First-principles data

With DFT-PBEsol, we obtain for Au2InSn (P-6m2) (3 + 3 superlattice) a ΔH$_{f}$ of -0.22 eV/atom.
With DFT (LDA), we obtain for ordered In$_{0.5}$Ga$_{0.5}$Y$_{2}$Sb$_{3}$ (Cm) (remark: doubtful: it includes the strain energy of another functional's geometry) a ΔH$_{f}$ of -0.51 eV/atom.